| Crystal | Space group | Method | Alloy formation enthalpy from the Cmc21 parent compounds GaAlSe3 and GaAlTe3 [meV atom⁻¹] |
|---|---|---|---|
| GaAlTe2Se | Cmc21, orthorhombic | LDA | 8.061 |